* Ca<sub>2</sub>P<sub>2</sub>Se<sub>6</sub> [R-3]: r2SCAN+rVV10 net moment 0.00 μB/formula unit
* UAsN [P4/nmm]: r2SCAN (remark: the magnetic order is undecided) net moment per formula unit 1.79 μB
* B2 FeRh [Pm-3m]: r2SCAN total magnetic moment 4.41 μB/formula unit
* Rb3CuAu2Bi2 [C2/m]: r2SCAN+rVV10 magnetic moment 0.00 μB per formula unit
* Ba<sub>2</sub>SrMn<sub>2</sub>O<sub>7</sub> [I4/mmm]: r2SCAN (remark: another spin order may be lower) net magnetic moment 6.11 μB/formula unit
* Cu<sub>2</sub>ZnSnTeSe<sub>3</sub> [P1]: HSE06+D3 net moment 0.00 μB/formula unit
* FeCoSb [I4/m]: r2SCAN magnetic moment 4.42 μB/formula unit
* Na<sub>2</sub>CrFeF<sub>6</sub> [C2/m]: r2SCAN (remark: another spin order may be lower) total magnetization 7.69 μB per formula unit
* Rb<sub>2</sub>Si<sub>3</sub>B<sub>2</sub>O<sub>10</sub> [I2<sub>1</sub>2<sub>1</sub>2<sub>1</sub>]: r2SCAN total magnetic moment per formula unit 0.00 μ_B
* AgO<sub>2</sub> [P-3m1]: r2SCAN+rVV10 net moment per formula unit 0.00 μB
* MnNi<sub>5</sub>Zn<sub>6</sub> [Immm]: HSE06 magnetic moment per formula unit 3.85 μB
* K<sub>2</sub>BaIrO<sub>4</sub> [I-4m2]: r2SCAN magnetic moment per formula unit 0.00 μB
* Cr3S4-type FeTi<sub>2</sub>S<sub>4</sub> [C2/m]: r2SCAN net magnetic moment 2.15 μB/formula unit
* YMnFeGe2 [I-4m2]: TM (remark: other calculations of this phase find no net moment) magnetic moment 4.25 μB per formula unit
* Pb3Mn5V2O16 [P-3m1]: r2SCAN+U (remark: the magnetic order is undecided) total spin moment per formula unit 19.00 μB
* Rb<sub>2</sub>Tl<sub>2</sub>TiO<sub>4</sub> [P2<sub>1</sub>/c]: r2SCAN+rVV10 net moment 0.00 μB/formula unit